La2IrCu [P4/mmm] | r2SCAN | D(E_F) with spin-orbit interaction: 0.69 per eV per atom | E_coh (SOC): 4.89 eV atom⁻¹